Calculated properties

* C15H16Cl2N2Pd [P-1]: r²SCAN+rVV10 formation energy per atom -0.12 eV/atom
* Sc0.75Ga1.25O3 [C2/m], randomly substituted solid solution: HSE06 theoretical electronic band gap Eg with SOC included 4.83 eV, theoretical Eg (direct) 5.04 eV
* NiNb2O6 (nickel niobium oxide) [P42/mnm]: r²SCAN+U unsigned quadrupole coupling constant (QCC) of Nb 22.7 MHz, highest nuclear quadrupole resonance frequency of niobium 3.53 MHz
* tetragonal perovskite KNbO3: r2SCAN (remark: has imaginary modes) electronic contribution to the dielectric constant 5.07, refractive index 2.25, double refraction 0.220, electronic zero-frequency reflectivity R(0) 0.148, optical polarizability 8.92 Å³ per formula unit, highest polar LO phonon frequency 839 cm⁻¹; vs experiment: KNbO3 (Amm2): electronic permittivity = 4.69, refractive index = 2.3; KNbO3 (orthorhombic, Amm2): size of the birefringence = 0.1323 (single crystal, at 1064 nm)
* intermetallic La3MgIr2 [Ibam], magnesium 2p core state, reference: magnesium, in space group 194: r2SCAN binding energy with respect to EF 49.20 eV, core-electron binding energy shift (ΔCEBE) -0.30 eV, core-level binding energy shift due to initial-state effects -0.44 eV, final-state contribution to the CLS 0.14 eV
* C13H17ClN4O3 [P-1]: r²SCAN+rVV10 effective mass of holes at 19° to the b-axis 2.3 mₑ, hole effective mass at 20 degrees from the crystallographic a direction 5.5 mₑ, hole effective mass mh* normal to the (001) plane 26 mₑ
* intermetallic Pt7Bi [Fm-3m]: r2SCAN DOS at EF with SOC 1.07 per eV per atom
* Sc6Ru5Si (scandium ruthenium silicide) [Cmmm]: r2SCAN interband part of Im ε(ω) at a photon energy of 3 eV 15, interband part of Im ε(ω) at a photon energy of 5 eV 12
* MgNiP2O7 [P-1], at 600 K: r²SCAN+U cubic anharmonicity of the forces at classical thermal amplitudes as a percentage of the harmonic term 19, percent of heat-carrying phonon scattering due to four-phonon processes 17, percentage of κ_lat carried by phonon coherences 24
* HgGa2Se3 (mercury gallium selenide) [P21/m]: HSE06 theoretical E_gap 1.90 eV
* intermetallic Zr2PtPdAl2 [P-6m2]: PBEsol K0 148 GPa
* Ce2Ir3PdSi4 [P-4m2], at 10 GPa: HSE12 theoretical E_gap 0.00 eV